rev-vdW-DF2 gives TlSO3F (space group P21/m) a unit cell volume (Z = 2) of 203.0 Å³.
DFT-PBE predicts that LiY2SbO6 (space group P21/c) has a conventional cell volume of 246.0 Å³ and a number of formula units Z of 2.
DFT-PBEsol gives SrAl2ZrO6 (space group R32) a conventional cell volume (hexagonal axes) of 305.0 Å³ and a number of formula units Z of 3.
PET-OMat-S+D3(BJ) (machine-learned potential) gives YScIn2N4 (space group P2/m) a unit cell volume (8 atoms) of 102.0 Å³.
DFT (LDA) gives C3S2 (space group Cmce) (remark: doubtful: it relaxed to a cell whose proportions differ from the given one's by over 8%) a conventional cell volume of 361.0 Å³ and a number of atoms in the cell of 20.
PET-OMat-S (machine-learned potential) predicts that Au3CuIn2 (space group P3m1) has a conventional cell volume (6 atoms) of 116.1 Å³ and a volume per atom of 19.35 Å³.
r²SCAN+rVV10 predicts that Na3Nd3ZrSe8 (space group R-3m) has a volume of the unit cell (hexagonal axes) of 1247 Å³ and a number of atoms in the cell of 45.
SevenNet-0 (machine-learned potential) gives Y2Cu2Ga (space group Cmmm) a unit-cell volume (10 atoms) of 201.4 Å³.
r²SCAN+rVV10 gives Rb2NaPaSe4 (space group P2/m) a unit cell volume of 247.6 Å³, a number of formula units Z of 1 and a volume per atom of 30.95 Å³.
DFT-PBEsol predicts that Rh2CoNi2Al5 (space group C2/m) has a unit cell volume (20 atoms) of 246.0 Å³.
DFT-PBEsol gives PdAu (space group P2/m) a unit cell volume (6 atoms) of 94.46 Å³.
r²SCAN-L gives Pb4CdS3Se2 (space group I4mm) a conventional cell volume of 535.5 Å³ and a number of atoms in the cell of 20.